First-principles data

| Formula | Symmetry | Method | min. pitch of two adjacent waveguides operating at 1550 nm [nm] |
|---|---|---|---|
| tetragonal CdCsP | P4/nmm | MPB, on r2SCAN with the gap of HSE06 | 1293 |